Calculated properties

Formula & Space group & Case & Theory & Remark & Result \\
\hline
FePd₂ & I4/mmm & single germanium impurity atom & r2SCAN & it replaces Fe & heat of solution ΔH_sol at the solubility limit 0.34 eV; volume change 2.3 Å³ per solute atom \\
RbV(SO₄)₂ & P3̄ & - & r²SCAN+U & - & average Rb Bader charge 0.92 e; average V Bader charge 2.08 e; average S Bader charge 4.10 e; average O Bader charge -1.40 e \\
AgSn₂Se₄ & I4̄ & - & r²SCAN+rVV10 & - & DOS at EF with SOC 0.34 per eV per atom \\
Im-3m Cr(111) on P63/mmc Zn(0001) & - & - & r²SCAN+rVV10 & - & work of separation 3.25 J m-2; minimum atom–atom distance between film and substrate 2.49 Å; CPD -0.603 eV \\
Y2ZnGa5 & I4mm & - & r2SCAN & - & 4d orbital population per Y atom (occupied states) 2.5; Y 4d-band center vs. EF (occupied states) -2.54 eV; 3d orbital population per Zn atom (occupied states) 9.9; Zn 3d-band center vs. EF (occupied states) -7.56 eV; 4s orbital population per Ga atom (occupied states) 1.1; Ga 4s-band center vs. EF (occupied states) -6.29 eV \\
GeClBr & C2/m & at 2 GPa & LDA & - & computed VBM–CBM gap 2.10 eV \\
In₂Sn₂Bi₃ & Cmmm & - & r²SCAN+rVV10 & - & ε2^inter(3 eV) 6.3; ε2^inter(5 eV) 3.0 \\
IrAu₈ & I4/mmm & - & r2SCAN & - & orbital-resolved DOS at EF for Ir 5d (eV⁻¹ per Ir atom) 1.74; orbital-resolved DOS at EF for Au 5d (eV⁻¹ per Au atom) 0.18 \\
LiCr(CO₃)₂ & R3̄ & - & r²SCAN+U & without scattering by spins & lattice thermal conductivity along the a axis at room temperature from the Boltzmann transport equation with r2SCAN+U 13.27 W/(m K); κ_lat,b (300 K, BTE, r²SCAN+U) 13.27 W/(m K); r²SCAN+U Boltzmann transport lattice thermal conductivity κ_lat along [001] at room temperature 4.11 W/(m K); phonon thermal conductivity κph in the direction where it is highest, from the Boltzmann equation with r2SCAN+U at room temperature 13.27 W/(m K); directionally averaged isotopically pure lattice thermal conductivity κ_lat at room temperature from the Boltzmann transport equation with r²SCAN+U 10.29 W/(m K) \\
Zn₂Si₂AsP₃ & C2 & P vacancy defect, site 2b at 0 0.74 0.5 & DD-RSH-CAM & - & (+/0) defect level above the top of the valence band 0.79 eV; (+/0) defect level below the bottom of the conduction band 1.14 eV; (0/-) defect level above the top of the valence band 0.87 eV; (0/-) defect level below the bottom of the conduction band 1.06 eV \\
Ba₂MgAu₆Si & R3̄m & - & r2SCAN & - & Mg quadrupolar coupling magnitude 12.4 MHz; highest ν_NQR(Mg) 3.73 MHz; electric field gradient Vzz at Si 1.80 ×10²¹ V/m²; asymmetry parameter of the electric field gradient at Si 0.00 \\
R-3 CaSnO3(10-14) on P42/mnm SnO2(100), fit 2 & - & - & r²SCAN+rVV10 & - & work of separation 1.74 J m-2; minimum atom–atom distance between film and substrate 2.05 Å; interface dipole -1.03 eV \\